gurimite (V<sub>2</sub>Ba<sub>3</sub>O<sub>8</sub>), ε = +1.5% along [1-100], all other strain components zero / r2SCAN (remark: without LO-TO splitting) / highest Γ-point phonon frequency 869 cm⁻¹
tetragonal Ga<sub>4</sub>NP<sub>2</sub>As (No. 121) / HSE06 / lowest optical phonon frequency at Γ (imaginary shown as negative) 107.3 cm⁻¹